Simulation summary

With r2SCAN+rVV10, we obtain for Pd₂HfTaSe₆ (palladium hafnium tantalum selenide) (C2/m) a unit cell volume of 3651 Å³ and a number of formula units Z of 16. With DFT (PBEsol), we obtain for TiNbCN (I4̄m2) a unit cell volume of 163.1 Å³ and a number of formula units Z of 4.